Computed values

## LaYO3 (lanthanum yttrium oxide) (R-3, rhombohedral)
PBEsol results
remark: without LO-TO splitting
top optical phonon: 547 cm-1

## amorphous germanium-antimony-selenium-sulfur (7 at.% Ge, 30 at.% Sb, 56 at.% Se and 7 at.% S)
r2SCAN with HSE06's shift results
remark: a learned potential made the glass; this method failed a lab check: Tauc gap, between like materials
theoretical Tauc gap: 1.550 eV

## ZnPdGaO4 (C2/m)
r2SCAN results
states at the Fermi level: 0.034 per eV per atom

## CsSnSb (P63mc, hexagonal)
HSE06 results
theoretical least direct gap: 0.64 eV
theoretical band gap with spin-orbit coupling: 0.47 eV
theoretical least direct gap with spin-orbit coupling: 0.52 eV